DFT results

1. LaScCu3Ni in P3m1: r²SCAN volume of the unit cell (Z = 1) 106.2 Å³, volume per atom 17.70 Å³
2. Nd2Hg7 in P-3m1: r²SCAN cell volume V (9 atoms) 220.2 Å³, volume per atom 24.47 Å³